NaSc30Se45 [C2/m] was studied in r2SCAN meta-GGA, where its cell volume (Z = 2) equals 3805 Å³.